Simulation summary

DFT-PBEsol gives Ca2HgSn (space group I4/mmm, No. 139) a unit-cell volume (8 atoms) of 215.6 Å³.

DFT-HSE06 gives In8Ga7Al16IrO48 (space group P1) a conventional cell volume (80 atoms) of 917.6 Å³.

r2SCAN+rVV10 gives Ti4HfSiN2 (space group P-6m2) a unit cell volume (8 atoms) of 107.2 Å³ and a volume per atom of 13.40 Å³.

r2SCAN+U gives CaPbV2O8 (space group C2) a unit-cell volume (Z = 2) of 319.2 Å³.

DFT-r2SCAN predicts that Sc6Ti3C8 (space group P-31m, No. 162) has a volume of the unit cell (17 atoms) of 214.2 Å³.

r2SCAN+rVV10 predicts that CsCoCl4 (space group C2/c, No. 15) has a volume of the unit cell (24 atoms) of 620.6 Å³.

rev-vdW-DF2 predicts that GeSnCl4 (space group C2/m) has a volume of the conventional unit cell of 332.5 Å³ and a number of formula units Z of 2.

r2SCAN+rVV10 predicts that CaYAuTe3 (space group P2_1/m, No. 11) has a cell volume V of 351.2 Å³ and a number of atoms in the cell of 12.